Simulation summary

Formula; Symmetry; Method; Remark; Result
LaScGe2O7; C2; HSE06 hybrid DFT; -; total magnetic moment 0.00 μB/formula unit
HoInO3; P63cm; r2SCAN+rVV10; 4f moments left out; magnetic moment 0.00 μB per formula unit
chalcopyrite LiInSe2; -; r2SCAN+rVV10; -; net moment per formula unit 0.00 μB
MgScTe2; Pmma; r2SCAN meta-GGA; -; magnetic moment per formula unit 0.00 μB